When akimotoite (magnesium metasilicate) (space group R-3) is calculated with SCAN+rVV10, the unit cell volume (hexagonal axes) is 260.0 Å³ and the number of atoms in the cell is 30.

When Ni3PtPd2Au2 (space group Fmm2) is calculated with MACE-MPA-0 (machine-learned potential), the unit cell volume is 468.7 Å³, the number of formula units Z is 4 and the volume per atom is 14.65 Å³.

We ran SevenNet-0+D3(BJ) (machine-learned potential) on InGa3Se4 (space group Cm) and found that its unit cell volume (16 atoms) is 416.5 Å³.

We ran r2SCAN+U+rVV10 on AgPb2MnCl8 (space group P2/m) and found that its unit cell volume is 320.4 Å³ and its number of atoms in the cell is 12.

We ran SevenNet-l3i5 (machine-learned potential) on Au3In (space group Pmmn) and found that its unit cell volume is 152.9 Å³, its number of atoms in the cell is 8 and its volume per atom is 19.12 Å³.

When Cs2NaLiBr4 (space group P4/mmm) is calculated with r2SCAN+rVV10, the unit cell volume (8 atoms) is 291.0 Å³.

When PdAu4Ag4 (space group I4/mmm) is calculated with r2SCAN, the unit cell volume (Z = 2) is 306.8 Å³.

When yttrium orthotantalate (YTaO4) (space group P-4m2) is calculated with PBEsol, the unit cell volume is 67.40 Å³, the number of atoms in the cell is 6 and the volume per atom is 11.23 Å³.

When RbAgCrF6 (space group Imma) is calculated with PBE+U, the unit cell volume (Z = 4) is 600.1 Å³ and the volume per atom is 16.67 Å³.

When ThRu2Be3 (space group P6/mmm) is calculated with r2SCAN, the unit cell volume (6 atoms) is 85.08 Å³ and the volume per atom is 14.18 Å³.

We ran PBEsol on CaMg2Ag2 (space group I4/mmm) and found that its unit cell volume (Z = 2) is 227.6 Å³.

When vacancy-ordered double perovskite caesium hexachloroplumbate(IV) is calculated with PBEsol, the unit cell volume (Z = 4) is 1132 Å³.